Computed values

Q: What does PET-OMat-S (machine-learned potential) give for ScInAlN3 (I4mm)?
A: The volume of the unit cell is 134.4 Å³ and the number of atoms in the cell is 12.

Task: estimate the HISS result for Al₂GaIn₃Sb₆ (Pmm2).
Answer: unit cell volume (Z = 1) 377.4 Å³

Q: What does r2SCAN+rVV10 give for Sc2SI2 (R-3m)?
A: The conventional cell volume (hexagonal axes) is 391.6 Å³ and the number of formula units Z is 3.

Q: What does rev-vdW-DF2 give for Hf2InC MAX phase (P63/mmc)?
A: The volume of the conventional unit cell (Z = 2) is 140.0 Å³ and the volume per atom is 17.50 Å³.

Q: What does r2SCAN+rVV10 give for NbK₃S₄ (I-43m)?
A: The cell volume V (16 atoms) is 451.2 Å³ and the volume per atom is 28.20 Å³.

Q: What does DFT (r2SCAN) give for Al₂PtHf₆ (P-62m)?
A: The unit-cell volume is 181.2 Å³ and the number of atoms in the cell is 9.

Q: What does hybrid DFT (HSE06) give for rutile SnO2 (P42/mnm)?
A: The volume of the unit cell is 72.10 Å³ and the number of atoms in the cell is 6.

Task: estimate the hybrid DFT (HSE06) result for NiCo₂VTa₂ (C2/m).
Answer: unit cell volume (12 atoms) 155.1 Å³

Task: estimate the MACE-MPA-0 (machine-learned potential) result for SnZnO2 (P3m1) (remark: doubtful: it relaxed to a cell whose proportions differ from the given one's by over 8%).
Answer: conventional cell volume (Z = 3) 207.4 Å³

Task: estimate the DFT (LDA) result for InLa₂ScO₆ (R3).
Answer: volume of the conventional unit cell (hexagonal axes, Z = 3) 400.9 Å³

Task: estimate the DFT (r2SCAN) result for ZnNa₂Cs₃F₉ (P-3m1).
Answer: cell volume (15 atoms) 254.1 Å³

Task: estimate the SevenNet-l3i5 (machine-learned potential) result for MoTiCN (P3m1).
Answer: unit cell volume 41.79 Å³, number of formula units Z 1 and volume per atom 10.45 Å³